{"formula": "KTeSe", "sg": "P4₁2₁2", "xc": "r2SCAN+rVV10", "formation energy [eV atom⁻¹]": -0.7}
{"formula": "Ta₄VO₄", "sg": "Cmmm", "xc": "PBE", "formation energy [eV atom⁻¹]": -1.7}
{"formula": "NaScO₂", "sg": "Fd3̄m", "xc": "r2SCAN", "formation energy [eV atom⁻¹]": -3.1}
{"formula": "RbCl5", "sg": "P63/mmc", "xc": "r2SCAN+rVV10", "formation energy [eV atom⁻¹]": -0.9}
{"formula": "ZnMnF₄", "sg": "P4̄m2", "xc": "r2SCAN+U", "formation energy [eV atom⁻¹]": -2.7}
{"formula": "Na₃SBr", "sg": "Pm3̄m", "xc": "r2SCAN", "formation energy [eV atom⁻¹]": -1.4}
{"formula": "LaB₂N₃", "sg": "P2₁", "xc": "r2SCAN", "formation energy [eV atom⁻¹]": -1.4}
{"formula": "SrBiO2Br", "sg": "C2/m", "xc": "PBE", "formation energy [eV atom⁻¹]": -1.9}
{"formula": "PbBeGeO₄", "sg": "R3", "xc": "r2SCAN", "formation energy [eV atom⁻¹]": -2.0}
{"formula": "TiVF₆", "sg": "P3̄1c", "xc": "PBE", "formation energy [eV atom⁻¹]": -3.1}
{"formula": "Li4Cl", "sg": "I41/amd", "xc": "r2SCAN", "formation energy [eV atom⁻¹]": -0.7}
{"formula": "ordered ZnSe₀.₅S₀.₅", "sg": "P6₃mc", "xc": "r2SCAN", "formation energy [eV atom⁻¹]": -0.9}
{"formula": "Th2RuN2", "sg": "I4/mmm", "xc": "PBEsol", "formation energy [eV atom⁻¹]": -1.3}
{"formula": "CaAgCuO₄", "sg": "C2/c", "xc": "r2SCAN", "formation energy [eV atom⁻¹]": -1.3}
{"formula": "BaInGeH", "sg": "P3m1", "xc": "r2SCAN", "formation energy [eV atom⁻¹]": -0.6}
{"formula": "Ir₂BeSi", "sg": "Fm3̄m", "xc": "PBE", "formation energy [eV atom⁻¹]": -0.6}
{"formula": "OsZn2H6", "sg": "R-3", "xc": "r2SCAN", "formation energy [eV atom⁻¹]": 0.0}
{"formula": "TiMo3", "sg": "P4/mmm", "xc": "PET-OMat-S (machine-learned potential)", "formation energy [eV atom⁻¹]": -0.1}
{"formula": "Tl₂MnVCl₆", "sg": "R3̄", "xc": "r2SCAN+U", "formation energy [eV atom⁻¹]": -1.4}
{"formula": "Fe₄Ir₂GaAs", "sg": "P4̄m2", "xc": "PBE", "formation energy [eV atom⁻¹]": -0.1}
{"formula": "AgAuTe4", "sg": "P2/c", "xc": "r2SCAN", "formation energy [eV atom⁻¹]": -0.1}
{"formula": "Mg₃PbS₄", "sg": "Pm3̄m", "xc": "PBEsol", "formation energy [eV atom⁻¹]": -1.1}
{"formula": "Cs₂CoCl₆", "sg": "Fm3̄m", "xc": "r2SCAN+U+rVV10", "formation energy [eV atom⁻¹]": -1.3}
{"formula": "TaAlB₄", "sg": "P6/mmm", "xc": "r2SCAN", "formation energy [eV atom⁻¹]": -0.4}